Computed values

PBEsol gives NiAs-type RhBi in P63/mmc a unit cell volume (Z = 2) of 87.14 Å³ and a volume per atom of 21.78 Å³.
HSE06 predicts that CsZnBr3 in C2/m has a unit cell volume of 771.5 Å³, a number of atoms in the cell of 20 and a volume per atom of 38.58 Å³.
r2SCAN gives zinc-blende aluminum antimonide a unit cell volume of 236.5 Å³ and a number of atoms in the cell of 8.
PBEsol gives W3Ru in P2/m a unit cell volume of 61.05 Å³ and a number of formula units Z of 1.
HSE06 gives NaBiS2 (sodium bismuth sulfide) in R-3m a unit cell volume (hexagonal axes, 12 atoms) of 286.8 Å³.
r²SCAN+rVV10 predicts that Yb3PbO in Pm-3m has a unit cell volume of 107.8 Å³, a number of formula units Z of 1 and a volume per atom of 21.55 Å³.
PBEsol predicts that alpha-AuTi3 in Pm-3m has a unit cell volume of 64.90 Å³, a number of atoms in the cell of 4 and a volume per atom of 16.23 Å³.
r2SCAN gives Sc4(SO4)5(S2O3) in P1 a unit cell volume (Z = 1) of 499.8 Å³ and a volume per atom of 14.70 Å³.
r2SCAN predicts that ErVO4 in I41/a has a unit cell volume of 275.0 Å³ and a number of formula units Z of 4.
optPBE-vdW predicts that ScAlN2 in I41/amd has a unit cell volume of 163.1 Å³, a number of formula units Z of 4 and a volume per atom of 10.19 Å³.
EAM (force field) gives Fe7Co2Al3 in Immm a unit cell volume (Z = 2) of 297.2 Å³ and a volume per atom of 12.38 Å³.
LDA predicts that NiB in C2/m has a unit cell volume (8 atoms) of 67.15 Å³ and a volume per atom of 8.393 Å³.
PET-OMat-S (machine-learned potential) predicts that BiSbSeTe2 in Cm has a unit cell volume of 690.8 Å³ and a number of formula units Z of 4.
r²SCAN+rVV10 gives CoICl in Cc a unit cell volume (12 atoms) of 358.4 Å³ and a volume per atom of 29.87 Å³.
LDA gives IrPt3 in P4/mmm a unit cell volume (Z = 1) of 58.05 Å³.
vdW-DF-cx gives Zr2PdNiZn2In2 in P-4m2 a unit cell volume of 135.6 Å³, a number of atoms in the cell of 8 and a volume per atom of 16.95 Å³.